CaSc3N (Pm-3m) was studied in PET-OMat-S (machine-learned potential), where its unit cell volume equals 103.1 Å³ and its number of atoms in the cell equals 5.
ZrNb₂ (Fd-3m, #227) was studied in r2SCAN+D4, where its unit cell volume (Z = 8) equals 481.2 Å³.
Within PET-MAD-S 1.6+D3(BJ) (machine-learned potential), BaAg₂SiS₄ (I222, #23) is found to have a unit cell volume of 360.1 Å³ and a number of atoms in the cell of 16.
BeZn₃Te₄ (P3m1, #156) was studied in PBEsol+D3(BJ), where its unit cell volume (Z = 1) equals 203.2 Å³.
Within r2SCAN, BaCaSn₂O₆ (P4/mmm, #123) is found to have a unit cell volume of 135.7 Å³ and a number of atoms in the cell of 10.
Within r2SCAN, MgCu2-type ZrW₂ is found to have a unit cell volume of 445.2 Å³, a number of formula units Z of 8 and a volume per atom of 18.55 Å³.
Within HSE06, Y₃Zn (Cmmm, #65) is found to have a unit cell volume (Z = 2) of 230.3 Å³.
La₂NiS (Cmcm, #63) was studied in PBEsol, where its unit cell volume (16 atoms) equals 380.1 Å³.